Calculated properties

When NaO$_{5}$PZr (space group C2/c) is calculated with DFT (r2SCAN), the electron effective mass is 1.44 m0.
When orthorhombic cesium lead tribromide (space group Pnma) is calculated with r²SCAN+rVV10, the electron effective mass is 0.71 m0.
When K$_{3}$O$_{3}$SeV (space group P2$_{1}$/m) is calculated with DFT (r2SCAN), the electron effective mass is 6.80 m0.
We ran r²SCAN+D3(BJ) on the sodium rhenium oxide Na$_{3}$ReO$_{4}$ (space group I$\bar{4}$2m) and found that its electron effective mass is 2.82 m0.
When the barium europium bismuth oxide Ba$_{2}$EuBiO$_{6}$ (space group P$\bar{1}$) is calculated with DFT (r2SCAN), the electron effective mass is 4.90 m0.
When KScIn2I5Cl (space group P1) is calculated with DFT (LDA) (remark: doubtful), the electron effective mass is 1.78 m0.
When As$_{2}$BeGe (space group I$\bar{4}$2d) is calculated with DFT (r2SCAN), the electron effective mass is 0.37 m0.
We ran DFT-PBEsol on wolframite-type gallium tantalate (space group P2/c) ((010) in-plane biaxial strain of -1%) and found that its electron effective mass is 0.91 m0.
When C$_{13}$H$_{13}$FO$_{4}$S (space group P$\bar{1}$) is calculated with r²SCAN+rVV10, the electron effective mass is 5.80 m0.
We ran DFT (r2SCAN) on Ba$_{2}$FN (space group R$\bar{3}$m) and found that its electron effective mass is 0.57 m0.
We ran DFT (r2SCAN) on the calcium molybdenum oxide Ca$_{3}$MoO$_{6}$ (space group R$\bar{3}$) and found that its electron effective mass is 1.84 m0.
We ran DFT (LDA) on GeH$_{3}$Cl (germyl chloride) (space group Cmc2$_{1}$) ((001) in-plane biaxial strain of -2%) and found that its electron effective mass is 0.53 m0.